Compound & Symmetry & Theory & m$_{h}$ (∥ ab) [m_e] & Effective hole mass along the crystallographic c axis [m_e] \\
\hline
trigonal CsSmMo$_{2}$O$_{8}$ & P$\bar{3}$m1, #164 & r²SCAN & 5.0 & 5.1 \\